Computed values

We ran DFT (r2SCAN) on Fe1 Mn1 O4 Y1 in Pnma and found that its bulk elastic modulus is 129 GPa.
We ran DFT (r2SCAN) on Cr1 Cu4 Pd5 in P4/mmm and found that its bulk elastic modulus is 167 GPa.
We ran r2SCAN+rVV10 on CrSI in Pmmn and found that its bulk elastic modulus is 31 GPa.
When Ba2TiOS3 in Immm (on the lattice of Ba2HfOS3) is calculated with SevenNet-0+D3(BJ) (machine-learned potential), the bulk elastic modulus is 47 GPa.
We ran DFT (r2SCAN) on LaPtGaAl2 in I4mm and found that its bulk elastic modulus is 100 GPa.
When YMgAlGe2 in P3m1 is calculated with DFT (r2SCAN), the bulk elastic modulus is 72 GPa.
When F9 Li1 Mn2 in P321 is calculated with DFT (r2SCAN), the bulk elastic modulus is 28 GPa.
When Cu2 Pt1 Ta1 in Pmmn is calculated with SevenNet-l3i5 (machine-learned potential), the bulk elastic modulus is 186 GPa.
When Hf5 Pd1 Sb1 Ti1 in Pmm2 is calculated with DFT (PBEsol), the bulk elastic modulus is 128 GPa.
We ran DFT (r2SCAN) on CaAlGe in P63/mmc and found that its bulk elastic modulus is 54 GPa.
We ran DFT (PBEsol) on Au3 Ce1 Li2 in P4/mmm and found that its bulk elastic modulus is 70 GPa.
We ran DFT (r2SCAN) on Ge1 Ni1 Ta4 in I422 and found that its bulk elastic modulus is 226 GPa.
We ran DFT (r2SCAN) on Co1 Gd2 Ge2 in C2/m and found that its bulk elastic modulus is 84 GPa.
We ran r2SCAN+U on Ca1 Fe1 Nb1 O6 Pb1 in R3 and found that its bulk elastic modulus is 142 GPa.
We ran DFT (r2SCAN) on As1 S2 Sc4 Se1 in P2/m and found that its bulk elastic modulus is 96 GPa.
We ran DFT (PBEsol) on Al1 Ba1 La5 O2 Sn1 in P4/mmm and found that its bulk elastic modulus is 68 GPa.
When Co1 La2 N1 Pt1 in P4/mmm is calculated with DFT (r2SCAN), the bulk elastic modulus is 111 GPa.
When Mn1 S4 Zn3 in P3m1 is calculated with DFT (r2SCAN), the bulk elastic modulus is 73 GPa.
We ran DFT (r2SCAN) on ordered Ta1.5Nb0.5Mn in P4/mmm and found that its bulk elastic modulus is 225 GPa.
When Cd1 Gd4 Rh1 in F-43m is calculated with DFT (r2SCAN), the bulk elastic modulus is 58 GPa.
We ran r2SCAN+rVV10 on O13 P4 Y2 in C2/c and found that its bulk elastic modulus is 71 GPa.
When Ba1 O6 Os1 Ru1 in P312 is calculated with DFT (PBEsol) (remark: doubtful), the bulk elastic modulus is 97 GPa.
When La1 Zn12 in I4/mmm is calculated with DFT (r2SCAN), the bulk elastic modulus is 89 GPa.
When Ba1 In1 in P-1 is calculated with DFT (PBEsol), the bulk elastic modulus is 21 GPa.